[a learned potential, harmonic, on a structure that the potential relaxed and DFT didn't] BaAu2SiSe4 [C2221]: wavenumber of the lowest-lying q = 0 optical phonon computed with an ML potential (negative for an unstable mode) = 23 cm⁻¹, ML-potential frequency of the top Gamma-point phonon excluding the LO shift = 428 cm⁻¹, minimum phonon frequency over cell-doubling q-points with a machine-learned interatomic potential (negative values denote imaginary frequencies) = 11 cm⁻¹, largest imaginary phonon frequency from a machine-learning potential (given as negative, 0 if none) = 0 cm⁻¹, MLIP maximum phonon frequency = 434 cm⁻¹, mean phonon frequency ⟨ω⟩ (MLIP) = 151 cm⁻¹
[PET-OMat, harmonic, on a structure that the potential relaxed and DFT didn't] RuNbO₅ [No. 14]: wavenumber of the lowest-lying q = 0 optical phonon computed with an ML potential (negative for an unstable mode) = 36 cm⁻¹, ML-potential frequency of the top Gamma-point phonon excluding the LO shift = 912 cm⁻¹, minimum phonon frequency over cell-doubling q-points with a machine-learned interatomic potential (negative values denote imaginary frequencies) = 18 cm⁻¹, largest imaginary phonon frequency from a machine-learning potential (given as negative, 0 if none) = 0 cm⁻¹, MLIP maximum phonon frequency = 942 cm⁻¹, mean phonon frequency ⟨ω⟩ (MLIP) = 366 cm⁻¹